When Ir1 P1 S1 in Pmn2$_{1}$, No. 31 is calculated with r2SCAN, the lowest ω$_{opt}$(Γ) (< 0 if imaginary) is 132.9 cm^-1, the directionally averaged lattice thermal conductivity κ$_{L}$ at 300 K is 55.22 W m⁻¹ K⁻¹ and the average lattice thermal conductivity of the isotopically pure crystal at 300 K is 56.40 W m⁻¹ K⁻¹. We ran PBEsol on B8 Cd12 Ge17 O58 in P$\bar{4}$, No. 81 and found that its E$_{f}$ is -1.8 eV atom⁻¹. When Ca1 Cu5 P2 in Immm, No. 71 is calculated with r2SCAN, the volume per atom is 14 Å3/atom. When TlBa4Bi3O12 in C2/m is calculated with r2SCAN, the E$_{f}$ is -1.9 eV atom⁻¹. We ran r2SCAN+rVV10 on Nb$_{5}$Se$_{4}$ (100) on an AlGaAs$_{2}$ (100) [zincblende (110)] substrate and found that its shortest interatomic distance across the interface is 2.46 Å and its interface dipole barrier is -0.58 eV. When ordered Zr$_{3}$In$_{0.75}$Al$_{0.25}$ in P4/mmm, No. 123 is calculated with r2SCAN, the N_4d(E$_{F}$) of Zr in states/(eV·Zr atom) is 0.77, the N_5s(E$_{F}$) of In in states/(eV·In atom) is 0.013, the N_5p(E$_{F}$) of In in states/(eV·In atom) is 0.20 and the N_3p(E$_{F}$) of Al in states/(eV·Al atom) is 0.19. We ran HISS on Al1 Au1 in P2$_{1}$/m, No. 11 (+1% uniaxial strain along [001]) and found that its calculated VBM–CBM gap is 0.0 eV. When unstrained Al1 Au1 (monoclinic B31, P21/m) is measured, the band gap is 0 eV (metallic, no gap). When Mo3 Nb4 Ti1 in Pmmm, No. 47 is calculated with r2SCAN, the reflectivity at 450 nm is 57 %, the reflectivity at 550 nm is 58 %, the reflectivity at 633 nm is 60 % and the reflectivity at 650 nm is 60 %. We ran r2SCAN on Bi1 Nb2 Ti6 in P2$_{1}$/m, No. 11 and found that its net magnetization is 0.0 μ_B/atom. When Mg2 N3 V1 in Cmc2$_{1}$, No. 36 (at 300 K) is calculated with r2SCAN, the 50% thermal conductivity accumulation frequency is 110 cm^-1 and the 90% thermal conductivity accumulation frequency is 263 cm^-1. We ran r2SCAN on Cu3GeO2(PO4)2 in P21/m (at 600 K) and found that its volumetric heat capacity at constant volume is 3.24 MJ/(m³ K). We ran r2SCAN on ordered Ba$_{1.5}$Sr$_{0.5}$PbTiO$_{6}$ in R$\bar{3}$, No. 148 and found that its crystallographic density D$_{x}$ is 7.16 g/cm3, its energy relative to competing phases is 26 meV atom⁻¹ and its cohesion energy is 5.50 eV atom⁻¹. When Ca3Te2Se in P-3m1 is calculated with r2SCAN+rVV10, the incompressibility is 45 GPa. We ran r2SCAN on As2 La1 Pd2 Y1 in P$\bar{3}$m1, No. 164 and found that its imaginary dielectric function ε$_{2}$ (interband only) at 0.5 eV is 5.9, its imaginary dielectric function ε$_{2}$ (interband only) at 0.75 eV is 2.5, its imaginary dielectric function ε$_{2}$ (interband only) at 1 eV is 3.8, its imaginary dielectric function ε$_{2}$ (interband only) at 1.25 eV is 12, its imaginary dielectric function ε$_{2}$ (interband only) at 1.5 eV is 18 and its imaginary dielectric function ε$_{2}$ (interband only) at 2 eV is 22. When C$_{5}$H$_{4}$O$_{2}$N$_{2}$ in P2$_{1}$/m, No. 11 is calculated with HSE06, the calculated smallest direct band-gap energy E$_{g}$,dir is 4.33 eV and the calculated band gap with SOC is 4.33 eV. We ran r2SCAN + SOC on holes in Ba2Hf3O8 in C2/m and found that its maximum PF/τ at 300 K is 21 ×10¹⁰ W/(m K² s), its maximum PF/τ at 600 K is 29 ×10¹⁰ W/(m K² s) and its maximum PF/τ at 900 K is 29 ×10¹⁰ W/(m K² s).